| Compound | Symmetry | System | Functional | Result | measured |
|---|---|---|---|---|---|
| CdCsP | P4/nmm, no. 129 | - | a learned potential, harmonic, on a structure that the potential relaxed and DFT didn't | edge ratio ν_high/ν_low of the lowest-lying vibrational band gap predicted by an ML potential (1 for a gapless spectrum) 1.44; vibrational zero-point energy calculated with a machine learning force field 23.5 meV per atom; MLIP vibrational entropy S_vib at 298 K 126.6 J/(mol K) | - |
| Pb4B5P5O24 | R3 | - | a learned potential, harmonic, on a structure that the potential relaxed and DFT didn't | edge ratio ν_high/ν_low of the lowest-lying vibrational band gap predicted by an ML potential (1 for a gapless spectrum) 1.14; vibrational zero-point energy calculated with a machine learning force field 102.8 meV per atom; MLIP vibrational entropy S_vib at 298 K 593 J/(mol K) | - |
| Ca2LiSiN3 | C2/c, no. 15 | - | a learned potential, harmonic, on a structure that the potential relaxed and DFT didn't | edge ratio ν_high/ν_low of the lowest-lying vibrational band gap predicted by an ML potential (1 for a gapless spectrum) 1.02; vibrational zero-point energy calculated with a machine learning force field 74.1 meV per atom; MLIP vibrational entropy S_vib at 298 K 121.1 J/(mol K) | - |
| ZrHfH | Cmme, no. 67 | element: H | PET-MAD, harmonic (on a structure that the potential relaxed and DFT didn't) | edge ratio ν_high/ν_low of the lowest-lying vibrational band gap predicted by an ML potential (1 for a gapless spectrum) 5.74; vibrational zero-point energy calculated with a machine learning force field 99.9 meV per atom; MLIP vibrational entropy S_vib at 298 K 80.7 J/(mol K); harmonic vibrational heat capacity at T = 298 K using a machine-learning force field (MLFF) 49.8 J/(mol K); H phonon band center (MLIP) 1366 cm-1; rms displacement of H along one axis at 298 K from a machine-learned potential 0.124 angstrom | - |
| In2BaTe4 | I-4, no. 82 | element: Ba | PET-OMAD, harmonic (on a structure that the potential relaxed and DFT didn't) | edge ratio ν_high/ν_low of the lowest-lying vibrational band gap predicted by an ML potential (1 for a gapless spectrum) 1.11; vibrational zero-point energy calculated with a machine learning force field 16.9 meV per atom; MLIP vibrational entropy S_vib at 298 K 354.2 J/(mol K); harmonic vibrational heat capacity at T = 298 K using a machine-learning force field (MLFF) 170.8 J/(mol K); Ba phonon band center (MLIP) 70 cm-1 | - |
| LaTlBr6 | R3, no. 146 | - | PET-MAD, harmonic (on a structure that the potential relaxed and DFT didn't) | edge ratio ν_high/ν_low of the lowest-lying vibrational band gap predicted by an ML potential (1 for a gapless spectrum) 1.16; vibrational zero-point energy calculated with a machine learning force field 16.9 meV per atom; MLIP vibrational entropy S_vib at 298 K 406.4 J/(mol K); harmonic vibrational heat capacity at T = 298 K using a machine-learning force field (MLFF) 195.2 J/(mol K) | - |
| copper(II) selenide (CuSe) | Pa-3, no. 205 | element: Cu | PET-MAD, harmonic (on a structure that the potential relaxed and DFT didn't) | edge ratio ν_high/ν_low of the lowest-lying vibrational band gap predicted by an ML potential (1 for a gapless spectrum) 1; vibrational zero-point energy calculated with a machine learning force field 25.4 meV per atom; MLIP vibrational entropy S_vib at 298 K 79.4 J/(mol K); harmonic vibrational heat capacity at T = 298 K using a machine-learning force field (MLFF) 47.8 J/(mol K); Cu phonon band center (MLIP) 125 cm-1; rms displacement of Cu along one axis at 298 K from a machine-learned potential 0.150 angstrom | CuSe (α, P63/mmc): standard entropy 66.3 J/(mol K) (298.15 K, adiabatic shield calorimetry), heat capacity 50.3 J/(mol K) (298 K) |
| KBaAu4 | P6/mmm | element: Au | a learned potential, harmonic, on a structure that the potential relaxed and DFT didn't | edge ratio ν_high/ν_low of the lowest-lying vibrational band gap predicted by an ML potential (1 for a gapless spectrum) 1.06; vibrational zero-point energy calculated with a machine learning force field 15.4 meV per atom; MLIP vibrational entropy S_vib at 298 K 306.6 J/(mol K); Au phonon band center (MLIP) 72 cm-1; rms displacement of Au along one axis at 298 K from a machine-learned potential 0.131 angstrom | - |
| LaMg2Pt2 | I4/mmm | element: La | PET-MAD, harmonic (on a structure that the potential relaxed and DFT didn't) | edge ratio ν_high/ν_low of the lowest-lying vibrational band gap predicted by an ML potential (1 for a gapless spectrum) 1.06; vibrational zero-point energy calculated with a machine learning force field 27.8 meV per atom; MLIP vibrational entropy S_vib at 298 K 194.5 J/(mol K); harmonic vibrational heat capacity at T = 298 K using a machine-learning force field (MLFF) 117.5 J/(mol K); La phonon band center (MLIP) 88 cm-1; rms displacement of La along one axis at 298 K from a machine-learned potential 0.098 angstrom | - |
| Mn7O8 | Fm-3m, no. 225 | - | a learned potential, harmonic, on a structure that the potential relaxed and DFT didn't | edge ratio ν_high/ν_low of the lowest-lying vibrational band gap predicted by an ML potential (1 for a gapless spectrum) 1.03; vibrational zero-point energy calculated with a machine learning force field 59.2 meV per atom; MLIP vibrational entropy S_vib at 298 K 298 J/(mol K) | - |
| WC-type molybdenum mononitride (MoN) | - | - | PET-MAD, harmonic (on a structure that the potential relaxed and DFT didn't) | edge ratio ν_high/ν_low of the lowest-lying vibrational band gap predicted by an ML potential (1 for a gapless spectrum) 1; vibrational zero-point energy calculated with a machine learning force field 54.2 meV per atom; MLIP vibrational entropy S_vib at 298 K 43.6 J/(mol K); harmonic vibrational heat capacity at T = 298 K using a machine-learning force field (MLFF) 41.6 J/(mol K) | - |
| ZrKRbO3 | C2/m, no. 12 | - | a learned potential, harmonic, on a structure that the potential relaxed and DFT didn't | edge ratio ν_high/ν_low of the lowest-lying vibrational band gap predicted by an ML potential (1 for a gapless spectrum) 1; vibrational zero-point energy calculated with a machine learning force field 51.2 meV per atom; MLIP vibrational entropy S_vib at 298 K 150.0 J/(mol K) | - |
| V2ZrH4 | Fd-3m, no. 227 | element: H | a learned potential, harmonic, on a structure that the potential relaxed and DFT didn't | edge ratio ν_high/ν_low of the lowest-lying vibrational band gap predicted by an ML potential (1 for a gapless spectrum) 3.27; vibrational zero-point energy calculated with a machine learning force field 156.9 meV per atom; MLIP vibrational entropy S_vib at 298 K 93.1 J/(mol K); H phonon band center (MLIP) 1327 cm-1; rms displacement of H along one axis at 298 K from a machine-learned potential 0.131 angstrom | - |
| K2ZnTe2 | I4/mmm | - | PET-MAD, harmonic (on a structure that the potential relaxed and DFT didn't) | edge ratio ν_high/ν_low of the lowest-lying vibrational band gap predicted by an ML potential (1 for a gapless spectrum) 1.1; vibrational zero-point energy calculated with a machine learning force field 17.7 meV per atom; MLIP vibrational entropy S_vib at 298 K 254.0 J/(mol K); harmonic vibrational heat capacity at T = 298 K using a machine-learning force field (MLFF) 121.5 J/(mol K) | - |
| Ti2ThN4 | Pbcn, no. 60 | - | PET-MAD, harmonic, on a structure that the potential relaxed and DFT didn't | edge ratio ν_high/ν_low of the lowest-lying vibrational band gap predicted by an ML potential (1 for a gapless spectrum) 1; vibrational zero-point energy calculated with a machine learning force field 69.0 meV per atom; MLIP vibrational entropy S_vib at 298 K 133.7 J/(mol K) | - |
| RuSr3C4N4 | P1, no. 1 | - | a learned potential, harmonic, on a structure that the potential relaxed and DFT didn't | edge ratio ν_high/ν_low of the lowest-lying vibrational band gap predicted by an ML potential (1 for a gapless spectrum) 1.32; vibrational zero-point energy calculated with a machine learning force field 83.4 meV per atom; MLIP vibrational entropy S_vib at 298 K 287 J/(mol K) | - |
| Hf2SrBaO6 | Cmcm, no. 63 | - | a learned potential, harmonic, on a structure that the potential relaxed and DFT didn't | edge ratio ν_high/ν_low of the lowest-lying vibrational band gap predicted by an ML potential (1 for a gapless spectrum) 1.16; vibrational zero-point energy calculated with a machine learning force field 54.6 meV per atom; MLIP vibrational entropy S_vib at 298 K 247 J/(mol K) | - |
| NBrO2F4 | C2/m | - | a learned potential, harmonic, on a structure that the potential relaxed and DFT didn't | edge ratio ν_high/ν_low of the lowest-lying vibrational band gap predicted by an ML potential (1 for a gapless spectrum) 1.06; vibrational zero-point energy calculated with a machine learning force field 73.1 meV per atom; MLIP vibrational entropy S_vib at 298 K 219.2 J/(mol K) | - |
| KGe5P7 | Pmc21, no. 26 | - | a learned potential, harmonic, on a structure that the potential relaxed and DFT didn't | edge ratio ν_high/ν_low of the lowest-lying vibrational band gap predicted by an ML potential (1 for a gapless spectrum) 1.03; vibrational zero-point energy calculated with a machine learning force field 44.5 meV per atom; MLIP vibrational entropy S_vib at 298 K 360 J/(mol K) | - |
| manganese uranate (MnUO4) | Imma, no. 74 | - | PET-OMat, harmonic (on a structure that the potential relaxed and DFT didn't) | edge ratio ν_high/ν_low of the lowest-lying vibrational band gap predicted by an ML potential (1 for a gapless spectrum) 1; vibrational zero-point energy calculated with a machine learning force field 55.5 meV per atom; MLIP vibrational entropy S_vib at 298 K 139.2 J/(mol K); harmonic vibrational heat capacity at T = 298 K using a machine-learning force field (MLFF) 123.0 J/(mol K) | - |